Simulation summary

DFT (r2SCAN) gives Pd₅Sb (#65) an energy above hull of 23 meV/atom, a cohesive energy of 4.13 eV/atom, a states at Fermi level of 0.54 per eV per atom, an unenhanced Sommerfeld coefficient of 7.62 mJ/(mol K²), a density of 11.5 g/cm³ and a formation energy with spin-orbit coupling of -0.287 eV/atom.
r2SCAN+rVV10 predicts that SrBi₅O₉ (#1) has an energy above hull of 105 meV/atom, a cohesive energy of 4.17 eV/atom, a states at Fermi level of 0.04 per eV per atom, an unenhanced Sommerfeld coefficient of 1.5 mJ/(mol K²), a density of 8.24 g/cm³ and a formation energy with spin-orbit coupling of -1.342 eV/atom.
r2SCAN+DMFT at 600 K with a fixed double counting gives Y₄Co₃Cu (#25) a magnetic ions' share of the states at the poorer edge of the gap by DMFT, taken as 0 if there is no gap or a wide band sets it of 0.00 % and an electronic heat capacity coefficient by DMFT of 29.6 mJ/(mol K²).
DFT (r2SCAN) predicts that Mg₂Zr₄CN (#164) has an energy above hull of 54 meV/atom, a cohesive energy of 5.58 eV/atom, a states at Fermi level of 0.60 per eV per atom, an unenhanced Sommerfeld coefficient of 11.36 mJ/(mol K²) and a density of 4.89 g/cm³.
PBEsol+DMFT predicts that NbPt₂ (#71) (under biaxial strain of -0.8% in the (001) plane) has an electronic heat capacity coefficient γ of 3.789 mJ/(mol K²).
r2SCAN+rVV10 predicts that LiSc₃Cl₈ (#166) has an energy above hull of 0.0 meV/atom, a cohesive energy of 4.40 eV/atom, a states at Fermi level of 0.23 per eV per atom, an unenhanced Sommerfeld coefficient of 6.4 mJ/(mol K²) and a density of 2.61 g/cm³.
PBEsol+DMFT gives Mn5C3 (I4/mcm) (on the lattice of Mn5B3) an electronic heat capacity coefficient γ of 82.64 mJ/(mol K²).
DFT (r2SCAN) predicts that CaNi5As2 (Immm) has an energy above hull of 69 meV/atom, a cohesive energy of 4.30 eV/atom, a states at Fermi level of 0.65 per eV per atom, an unenhanced Sommerfeld coefficient of 12.24 mJ/(mol K²) and a density of 7.21 g/cm³.